Compound  Symmetry  Functional  Computed Eg^dir [eV]  Computed SOC-corrected band gap [eV]
Ce4CmO10  I4/mmm  HSE06  1.47  1.38
KNO2  Cm  HSE06  4.58  4.54